Calculated properties

rVV10 predicts that an ultrathin sheet of monoclinic TaHf2Se6 (space group C2/m, No. 12) (1-layer) has a cleavage energy of 0.4 J/m^2.